Calculated properties

Within r²SCAN + spin-orbit coupling, electrons as charge carriers in La2Si3O9 (P6_3/m, #176) is found to have a Seebeck coefficient at 300 K and a carrier concentration of 1e+18 cm⁻³ of -617 μV/K, a Seebeck coefficient at 300 K and a carrier concentration of 1e+19 cm⁻³ of -420 μV/K, a Seebeck coefficient at 300 K and a carrier concentration of 1e+20 cm⁻³ of -237 μV/K and a Seebeck coefficient at 300 K and a carrier concentration of 1e+21 cm⁻³ of -102 μV/K.

Within HSE06 + spin-orbit coupling, electrons as charge carriers in InAs3O9 (Cc, #9) is found to have a Seebeck coefficient at 300 K and a carrier concentration of 1e+18 cm⁻³ of -395 μV/K, a Seebeck coefficient at 300 K and a carrier concentration of 1e+19 cm⁻³ of -205 μV/K and a Seebeck coefficient at 300 K and a carrier concentration of 1e+20 cm⁻³ of -65 μV/K.

P-type conduction in monoclinic Ba2BiSbO6 was studied in r²SCAN + spin-orbit coupling, where its Seebeck coefficient at 300 K and a carrier concentration of 1e+18 cm⁻³ equals 596 μV/K, its Seebeck coefficient at 300 K and a carrier concentration of 1e+19 cm⁻³ equals 399 μV/K, its Seebeck coefficient at 300 K and a carrier concentration of 1e+20 cm⁻³ equals 213 μV/K and its Seebeck coefficient at 300 K and a carrier concentration of 1e+21 cm⁻³ equals 71 μV/K.

Within HSE06 + spin-orbit coupling, p-type conduction in LiSi2N3 (Cmc2_1, #36) is found to have a Seebeck coefficient at 300 K and a carrier concentration of 1e+18 cm⁻³ of 690 μV/K, a Seebeck coefficient at 300 K and a carrier concentration of 1e+19 cm⁻³ of 492 μV/K, a Seebeck coefficient at 300 K and a carrier concentration of 1e+20 cm⁻³ of 294 μV/K and a Seebeck coefficient at 300 K and a carrier concentration of 1e+21 cm⁻³ of 109 μV/K.

P-type conduction in lanthanum indium oxide LaInO3 (P6_3/mmc, #194) was studied in HSE06 + spin-orbit coupling, where its Seebeck coefficient at 300 K and a carrier concentration of 1e+18 cm⁻³ equals 830 μV/K, its Seebeck coefficient at 300 K and a carrier concentration of 1e+19 cm⁻³ equals 632 μV/K, its Seebeck coefficient at 300 K and a carrier concentration of 1e+20 cm⁻³ equals 433 μV/K and its Seebeck coefficient at 300 K and a carrier concentration of 1e+21 cm⁻³ equals 233 μV/K.

Within r²SCAN + spin-orbit coupling, electrons as charge carriers in Ba3Sc2TeO9 (P6_3mc, #186) is found to have a Seebeck coefficient at 300 K and a carrier concentration of 1e+18 cm⁻³ of -480 μV/K, a Seebeck coefficient at 300 K and a carrier concentration of 1e+19 cm⁻³ of -285 μV/K and a Seebeck coefficient at 300 K and a carrier concentration of 1e+20 cm⁻³ of -112 μV/K.

Holes in Hf2O(PO4)2 (Cmce) was studied in HSE06 + spin-orbit coupling, where its Seebeck coefficient at 300 K and a carrier concentration of 1e+18 cm⁻³ equals 670 μV/K, its Seebeck coefficient at 300 K and a carrier concentration of 1e+19 cm⁻³ equals 472 μV/K, its Seebeck coefficient at 300 K and a carrier concentration of 1e+20 cm⁻³ equals 274 μV/K and its Seebeck coefficient at 300 K and a carrier concentration of 1e+21 cm⁻³ equals 94 μV/K.

Within HSE06 + spin-orbit coupling, electrons as charge carriers in bismuth tantalum oxide BiTaO4 (P-1, #2) is found to have a Seebeck coefficient at 300 K and a carrier concentration of 1e+18 cm⁻³ of -644 μV/K, a Seebeck coefficient at 300 K and a carrier concentration of 1e+19 cm⁻³ of -446 μV/K, a Seebeck coefficient at 300 K and a carrier concentration of 1e+20 cm⁻³ of -252 μV/K and a Seebeck coefficient at 300 K and a carrier concentration of 1e+21 cm⁻³ of -82 μV/K.

P-type conduction in Ag2CdSiTe2Se2 (Fmm2, #42) was studied in HSE06 + spin-orbit coupling, where its Seebeck coefficient at 300 K and a carrier concentration of 1e+18 cm⁻³ equals 508 μV/K, its Seebeck coefficient at 300 K and a carrier concentration of 1e+19 cm⁻³ equals 316 μV/K, its Seebeck coefficient at 300 K and a carrier concentration of 1e+20 cm⁻³ equals 159 μV/K and its Seebeck coefficient at 300 K and a carrier concentration of 1e+21 cm⁻³ equals 52 μV/K.

Within HSE06 + spin-orbit coupling, p-type conduction in tantalum nickel telluride TaNiTe5 (Cmcm, #63) is found to have a Seebeck coefficient at 300 K and a carrier concentration of 1e+18 cm⁻³ of -1 μV/K, a Seebeck coefficient at 300 K and a carrier concentration of 1e+19 cm⁻³ of -1 μV/K, a Seebeck coefficient at 300 K and a carrier concentration of 1e+20 cm⁻³ of -1 μV/K and a Seebeck coefficient at 300 K and a carrier concentration of 1e+21 cm⁻³ of -2 μV/K.

Electrons as charge carriers in BaSnSi2O6 (Cmcm, #63) was studied in r²SCAN + spin-orbit coupling, where its Seebeck coefficient at 300 K and a carrier concentration of 1e+18 cm⁻³ equals -532 μV/K, its Seebeck coefficient at 300 K and a carrier concentration of 1e+19 cm⁻³ equals -335 μV/K, its Seebeck coefficient at 300 K and a carrier concentration of 1e+20 cm⁻³ equals -152 μV/K and its Seebeck coefficient at 300 K and a carrier concentration of 1e+21 cm⁻³ equals -44 μV/K.

Within r²SCAN + spin-orbit coupling, electrons as charge carriers in platinum arsenide PtAs2 (Pa-3, #205) (remark: The undoped crystal's own electrons and holes change the coefficient by 10 μV/K or more up to 10¹⁸ per cm³ at 600 K and up to 10¹⁹ at 900 K, and the second set's often at heavier doping and lower temperature too. Those values hang on the gap, and on giving electrons and holes the same relaxation time. r2SCAN usually makes a gap too narrow. HSE06 gives these bands a gap of 0.64 eV) is found to have a Seebeck coefficient at 300 K and a carrier concentration of 1e+18 cm⁻³ of -356 μV/K, a Seebeck coefficient at 300 K and a carrier concentration of 1e+19 cm⁻³ of -175 μV/K, a Seebeck coefficient at 300 K and a carrier concentration of 1e+20 cm⁻³ of -61 μV/K and a Seebeck coefficient at 300 K and a carrier concentration of 1e+21 cm⁻³ of -37 μV/K.

Within r²SCAN + spin-orbit coupling, p-type conduction in C4H5AgN2 (P2_1/c, #14) is found to have a Seebeck coefficient at 300 K and a carrier concentration of 1e+18 cm⁻³ of 664 μV/K, a Seebeck coefficient at 300 K and a carrier concentration of 1e+19 cm⁻³ of 466 μV/K, a Seebeck coefficient at 300 K and a carrier concentration of 1e+20 cm⁻³ of 275 μV/K and a Seebeck coefficient at 300 K and a carrier concentration of 1e+21 cm⁻³ of 105 μV/K.

Within r²SCAN + spin-orbit coupling, electrons as charge carriers in strontium cadmium germanide SrCdGe (Pnma, #62) (remark: The undoped crystal's own electrons and holes change the coefficient by 10 μV/K or more up to 10²⁰ per cm³ at 300 K, up to 10²⁰ at 600 K and up to 10²¹ at 900 K, and the second set's often at heavier doping and lower temperature too. Those values hang on the overlap, and on giving electrons and holes the same relaxation time. r2SCAN can close a real gap. HSE06 gives these bands no gap) is found to have a Seebeck coefficient at 300 K and a carrier concentration of 1e+18 cm⁻³ of -24 μV/K, a Seebeck coefficient at 300 K and a carrier concentration of 1e+19 cm⁻³ of -25 μV/K, a Seebeck coefficient at 300 K and a carrier concentration of 1e+20 cm⁻³ of -35 μV/K and a Seebeck coefficient at 300 K and a carrier concentration of 1e+21 cm⁻³ of -41 μV/K.

Electrons in PtN2S2 (C2/m) was studied in HSE06 + spin-orbit coupling, where its Seebeck coefficient at 300 K and a carrier concentration of 1e+18 cm⁻³ equals -723 μV/K, its Seebeck coefficient at 300 K and a carrier concentration of 1e+19 cm⁻³ equals -524 μV/K, its Seebeck coefficient at 300 K and a carrier concentration of 1e+20 cm⁻³ equals -328 μV/K and its Seebeck coefficient at 300 K and a carrier concentration of 1e+21 cm⁻³ equals -142 μV/K.

Within r²SCAN + spin-orbit coupling, electrons as charge carriers in 21H-SiC (P3m1, #156) is found to have a Seebeck coefficient at 300 K and a carrier concentration of 1e+18 cm⁻³ of -437 μV/K, a Seebeck coefficient at 300 K and a carrier concentration of 1e+19 cm⁻³ of -239 μV/K and a Seebeck coefficient at 300 K and a carrier concentration of 1e+20 cm⁻³ of -60 μV/K.

Within r²SCAN + spin-orbit coupling, electrons as charge carriers in K2CN2 (C2/m, #12) is found to have a Seebeck coefficient at 300 K and a carrier concentration of 1e+18 cm⁻³ of -449 μV/K, a Seebeck coefficient at 300 K and a carrier concentration of 1e+19 cm⁻³ of -255 μV/K, a Seebeck coefficient at 300 K and a carrier concentration of 1e+20 cm⁻³ of -93 μV/K and a Seebeck coefficient at 300 K and a carrier concentration of 1e+21 cm⁻³ of -22 μV/K.

Electrons as charge carriers in ordered Ba0.5Sr0.5As (P-62m, #189) was studied in HSE06 + spin-orbit coupling, where its Seebeck coefficient at 300 K and a carrier concentration of 1e+18 cm⁻³ equals -417 μV/K, its Seebeck coefficient at 300 K and a carrier concentration of 1e+19 cm⁻³ equals -232 μV/K, its Seebeck coefficient at 300 K and a carrier concentration of 1e+20 cm⁻³ equals -116 μV/K and its Seebeck coefficient at 300 K and a carrier concentration of 1e+21 cm⁻³ equals -41 μV/K.

Electrons in chalcopyrite AgAlS2 (I-42d) was studied in r²SCAN + spin-orbit coupling, where its Seebeck coefficient at 300 K and a carrier concentration of 1e+18 cm⁻³ equals -314 μV/K, its Seebeck coefficient at 300 K and a carrier concentration of 1e+19 cm⁻³ equals -136 μV/K and its Seebeck coefficient at 300 K and a carrier concentration of 1e+20 cm⁻³ equals -36 μV/K.

Holes in Ba(BF4)F (Pmn21) was studied in HSE06 + spin-orbit coupling (remark: The holes are so heavy that they may hop rather than move in bands, which the calculation assumes), where its Seebeck coefficient at 300 K and a carrier concentration of 1e+18 cm⁻³ equals 846 μV/K, its Seebeck coefficient at 300 K and a carrier concentration of 1e+19 cm⁻³ equals 648 μV/K, its Seebeck coefficient at 300 K and a carrier concentration of 1e+20 cm⁻³ equals 449 μV/K and its Seebeck coefficient at 300 K and a carrier concentration of 1e+21 cm⁻³ equals 248 μV/K.

Within r²SCAN + spin-orbit coupling, p-type conduction in SiAsS3 (C2/m, #12) is found to have a Seebeck coefficient at 300 K and a carrier concentration of 1e+18 cm⁻³ of 617 μV/K, a Seebeck coefficient at 300 K and a carrier concentration of 1e+19 cm⁻³ of 420 μV/K, a Seebeck coefficient at 300 K and a carrier concentration of 1e+20 cm⁻³ of 228 μV/K and a Seebeck coefficient at 300 K and a carrier concentration of 1e+21 cm⁻³ of 69 μV/K.

Within r²SCAN + spin-orbit coupling, p-type conduction in ordered In1.75Ga0.25O3 (C2/c, #15) (remark: The holes are so heavy that they may hop rather than move in bands, which the calculation assumes) is found to have a Seebeck coefficient at 300 K and a carrier concentration of 1e+18 cm⁻³ of 776 μV/K, a Seebeck coefficient at 300 K and a carrier concentration of 1e+19 cm⁻³ of 578 μV/K, a Seebeck coefficient at 300 K and a carrier concentration of 1e+20 cm⁻³ of 380 μV/K and a Seebeck coefficient at 300 K and a carrier concentration of 1e+21 cm⁻³ of 190 μV/K.

P-type conduction in Sr5CaAl2O8F2 (Fmm2, #42) was studied in HSE06 + spin-orbit coupling, where its Seebeck coefficient at 300 K and a carrier concentration of 1e+18 cm⁻³ equals 662 μV/K, its Seebeck coefficient at 300 K and a carrier concentration of 1e+19 cm⁻³ equals 464 μV/K, its Seebeck coefficient at 300 K and a carrier concentration of 1e+20 cm⁻³ equals 273 μV/K and its Seebeck coefficient at 300 K and a carrier concentration of 1e+21 cm⁻³ equals 104 μV/K.

P-type conduction in platinum sulfide PtS2 (R-3m, #166) was studied in r²SCAN + spin-orbit coupling (remark: The undoped crystal's own electrons and holes change the coefficient by 10 μV/K or more up to 10¹⁸ per cm³ at 900 K, and the second set's often at heavier doping and lower temperature too. Those values hang on the gap, and on giving electrons and holes the same relaxation time. r2SCAN usually makes a gap too narrow. HSE06 gives these bands a gap of 2.11 eV), where its Seebeck coefficient at 300 K and a carrier concentration of 1e+18 cm⁻³ equals 774 μV/K, its Seebeck coefficient at 300 K and a carrier concentration of 1e+19 cm⁻³ equals 576 μV/K, its Seebeck coefficient at 300 K and a carrier concentration of 1e+20 cm⁻³ equals 378 μV/K and its Seebeck coefficient at 300 K and a carrier concentration of 1e+21 cm⁻³ equals 181 μV/K.